Calculated properties

intermetallic LaNi₂Sn₂ [No. 129] by r2SCAN meta-GGA => Ni–Sn nearest-neighbor distance 2.54 angstrom, La–Ni nearest-neighbor distance 3.31 angstrom
intermetallic Ba₄PdSn [No. 15] by r2SCAN meta-GGA => Ba–Pd nearest-neighbor distance 3.21 angstrom, Ba–Sn nearest-neighbor distance 3.55 angstrom
actinium uranium plutonium nitride Ac₂UPuN₄ [No. 10] by r2SCAN meta-GGA => U–N nearest-neighbor distance 2.28 angstrom, Pu–N nearest-neighbor distance 2.49 angstrom, Ac–N nearest-neighbor distance 2.73 angstrom
Ag₃MoO₃F₃ [No. 146] by r2SCAN meta-GGA => Mo–O nearest-neighbor distance 1.77 angstrom, Mo–F nearest-neighbor distance 2.09 angstrom, Ag–O nearest-neighbor distance 2.31 angstrom, Ag–F nearest-neighbor distance 2.37 angstrom
NiCu3 [R-3m] by r2SCAN meta-GGA => minimum Cu–Cu interatomic distance 2.44 angstrom, minimum Ni–Ni interatomic distance 2.44 angstrom
intermetallic W₂Rh₅Pt [No. 38] by r2SCAN meta-GGA => W–Rh nearest-neighbor distance 2.68 angstrom, minimum Rh–Rh interatomic distance 2.69 angstrom, W–Pt nearest-neighbor distance 2.71 angstrom
Ca3Ac2PuN6 [C2/m] by r2SCAN meta-GGA => Pu–N nearest-neighbor distance 2.17 angstrom, Ca–N nearest-neighbor distance 2.42 angstrom, Ac–N nearest-neighbor distance 2.60 angstrom
Rb3Sr3IrO8 [R-3m] by r2SCAN meta-GGA => Ir–O nearest-neighbor distance 1.94 angstrom, Sr–O nearest-neighbor distance 2.41 angstrom, Rb–O nearest-neighbor distance 2.87 angstrom